Sr2AgSi3 [Fmmm] / r2SCAN / ρ × λ (worst axis): 161 ×10⁻¹⁶ Ω m²